Calculated properties

Task: estimate the r2SCAN+U result for Cs<sub>2</sub>NpV<sub>3</sub>F<sub>12</sub> [C2/m, No. 12].
Answer: mean Bader effective charge Q<sub>B</sub> of Cs 0.94 e, mean Bader effective charge Q<sub>B</sub> of Np 2.37 e, mean Bader effective charge Q<sub>B</sub> of V 1.80 e and mean Bader effective charge Q<sub>B</sub> of F -0.80 e

Task: estimate the r²SCAN result for Y<sub>2</sub>NS [P6<sub>3</sub>/mmc, No. 194].
Answer: mean Bader effective charge Q<sub>B</sub> of Y 1.79 e, mean Bader effective charge Q<sub>B</sub> of N -2.07 e and mean Bader effective charge Q<sub>B</sub> of S -1.52 e

Task: estimate the r²SCAN result for Mg<sub>2</sub>Ag<sub>3</sub>Au<sub>2</sub> [C2/m, No. 12].
Answer: mean Bader effective charge Q<sub>B</sub> of Mg 1.60 e, mean Bader effective charge Q<sub>B</sub> of Ag -0.30 e and mean Bader effective charge Q<sub>B</sub> of Au -1.14 e

Q: What does r²SCAN give for Zr<sub>5</sub>Ru<sub>4</sub>Zn [P4/mmm, No. 123]?
A: The mean Bader effective charge Q<sub>B</sub> of Zr is 1.49 e, the mean Bader effective charge Q<sub>B</sub> of Ru is -1.59 e and the mean Bader effective charge Q<sub>B</sub> of Zn is -1.06 e.